Computed values

r2SCAN+rVV10 predicts that monoclinic Zn₂ZrTiTe₆ [C2/m] has a cell volume of 605.8 Å³ and a number of atoms in the cell of 20.